Simulation summary

r2SCAN with the gap of HSE06, with independent particles run on MgAl2O4 spinel in Fd-3m finished: film's extinction coefficient k at 532 nm = 0.00, film's refractive index n at 532 nm = 1.68